Calculated properties

tetragonal Hf2YN3 (I4/mmm, tetragonal); GGA-PBEsol; unit cell volume: 146.6 Å³; number of atoms in the cell: 12
rhombohedral AlInTe3 (R32, rhombohedral); GGA-PBEsol; conventional cell volume (hexagonal axes, 30 atoms): 874.2 Å³
TlPO3 (P21/c); GGA-PBEsol; cell volume V: 325.4 Å³; number of atoms in the cell: 20; volume per atom: 16.27 Å³
rhombohedral GeBiTe3 (R-3, rhombohedral); optB88-vdW; volume of the conventional unit cell (hexagonal axes, 30 atoms): 1035 Å³